Computed values

Crystal	Space group	Method	Reflectance dip wavelength [nm]	Reflectance at the dip minimum [%]
Mn-Ni-Ir compound MnNi₂Ir	P4/mmm	r2SCAN meta-GGA	700	60